{"formula": "HfMoVC2", "sg": "R3m", "xc": "SevenNet-0 (machine-learned potential)", "remark": "without LO-TO splitting", "highest-frequency Γ mode without LO–TO splitting [cm⁻¹]": 625}
{"formula": "Ag", "sg": "R-3m", "case": "(0001) surface, 21.8 Å film", "xc": "SCC-DFTB (tight binding)", "near-Fermi-level density of states (DOS, window half-width ≈ 0.2 eV) [states/eV per atom]": 0.346}
{"formula": "KLa2PaO6", "sg": "P-3m1", "case": "temperature: 300", "xc": "r²SCAN", "highest principal lattice thermal conductivity (LTC) at room temperature from an r2SCAN phonon BTE calculation [W/(m·K)]": 6.09, "lattice thermal conductivity along the least conductive direction at room temperature (r2SCAN) [W/(m·K)]": 1.89, "lattice thermal conductivity anisotropy κ_max/κ_min at room temperature (r2SCAN)": 3.2, "direction-averaged phonon thermal conductivity of the isotopically pure crystal at room temperature from the Boltzmann transport equation with r2SCAN [W/(m·K)]": 4.70, "average frequency-normalised phonon broadening at room temperature at the r2SCAN level [%]": 2.7, "relative coherence contribution to the lattice thermal conductivity at room temperature (BTE, r2SCAN) [%]": 8}
{"formula": "NaMo2SbO8", "sg": "C2", "xc": "r²SCAN", "mass density [g/cm³]": 4.68, "decomposition energy (negative if stable) [meV atom⁻¹]": 11, "cohesive energy of the solid [eV/atom]": 5.13}
{"formula": "BiCuF6", "sg": "R-3", "case": "double counting: following, kelvin: 600", "xc": "PBEsol+DMFT at 600 K", "spectral weight on magnetic ions normalised to the total at the poorer edge of the DMFT energy gap, assigned 0 if there is no gap or a broad band sets it [%]": 3}
{"formula": "tetradymite-type Bi2Se2Te", "case": "2D form, 2L", "xc": "LDA", "cleavage energy [J m⁻²]": 0.31}
{"formula": "ThSi2", "sg": "P6/mmm", "xc": "PBEsol, quasi-harmonic to first order", "α_L (directional mean, 300 K, PBEsol) [×10⁻⁶ K⁻¹]": 10.6, "DFT-PBEsol average linear TEC in the range 300–1000 K [×10⁻⁶ K⁻¹]": 11.5, "thermodynamic Gruneisen parameter γ_th from PBEsol at room temperature": 1.93}
{"formula": "LiLu5S8", "sg": "C2/m", "xc": "r²SCAN", "E_f [eV/atom]": -2.23}